Calculated properties

crystal; symmetry; case; experiment; method; remark; net spin moment [μ_B/atom]
CuSr₂O₂F₂; I4/mmm, No. 139; -; -; r2SCAN; -; 0.00
VAlBeO₄; Pnma, No. 62; -; -; r2SCAN; -; 0.00
AcTe; Fm-3m, No. 225; -; -; r2SCAN+rVV10; -; 0.00
FeMgCuLaO₆; Pc, No. 7; -; -; r2SCAN; -; 0.00
AuCoF₆; P-1, No. 2; -; -; r2SCAN+U+rVV10; -; 0.00
NbTiY; I4/mmm, No. 139; -; -; r2SCAN; -; 0.00
RhIrCr₂Zr₄; P4/mmm, No. 123; -; -; r2SCAN; -; 0.27
Mn₂ZnNa₂O₆; C2/m, No. 12; -; -; r2SCAN+U; -; 0.55
Sn₃Ni₄CoY₂; P-4m2, No. 115; -; -; optB88-vdW; doubtful; 0.18
UKSe₃S; P2₁/m, No. 11; -; -; r2SCAN+rVV10; -; 0.00
Co₆Pt₅Mn; Cmmm, No. 65; -; -; r2SCAN; -; 1.44
Ni3Pd2Cu; C2/m; -; -; r2SCAN; -; 0.45
CoTeSe₂; C2/m, No. 12; -; -; r2SCAN; -; 0.00
TaGaCoS₅; P-3m1, No. 164; -; -; r2SCAN+rVV10; the magnetic order is undecided; 0.15
FeSc₂La; P4/mmm, No. 123; -; -; r2SCAN; -; 0.15
CoSc16Ge15O56; R-3m; -; -; r2SCAN; the magnetic order is undecided; 0.01
Bi₂PdNiSr; P2₁/m, No. 11; -; -; r2SCAN+rVV10; -; 0.00
MnBiO3; Pm-3m; -; MnBiO3 (monoclinic perovskite, C2/c): saturation moment per atom 0.72 μB; WC; -; 0.75
ZnFeMnMo; F-43m, No. 216; -; -; r2SCAN; doubtful; 1.29
ZnAuZrSc; Pmm2, No. 25; -; -; r2SCAN; -; 0.00
MnLiH₄P₄O₁₄; P-1, No. 2; -; -; r2SCAN+U+rVV10; -; 0.00
CrCsCl₃; C2/c, No. 15; -; -; r2SCAN+U+rVV10; -; 0.00
C₁₁H₁₈EuI₂N₄O₃; P-1, No. 2; -; -; r2SCAN+rVV10; -; 0.18
GaNiCoZr; F-43m, No. 216; -; -; r2SCAN; -; 0.50
CoMnF₆; R-3, No. 148; -; -; r2SCAN; not the ground state; 0.75
Np₂NiBaS₄; Cmcm, No. 63; -; -; r2SCAN; -; 1.00
B-V2O5; C2/c; -; -; r2SCANh; -; 0.00
PtCoO₄; P2₁/c, No. 14; -; -; r2SCAN+U; -; 0.17
Na2AgCeCl8; P-1; -; -; r2SCAN+rVV10; -; 0.00
GaMnLa₃Se₇; P6₃, No. 173; -; -; r2SCAN+rVV10; -; 0.00
MoCd4; Im-3m; on the lattice of MoIn4; -; PBEsol; -; 0.43
BiI2F; P-3m1; -; -; r2SCAN+rVV10; -; 0.00